Calculated properties

[r2SCAN+rVV10] Ba2SrBi2 (Ibam): electron effective mass m_e* along the c direction = 0.15 mₑ, a-axis electron effective mass = 0.16 mₑ, electron effective mass along b = 0.31 mₑ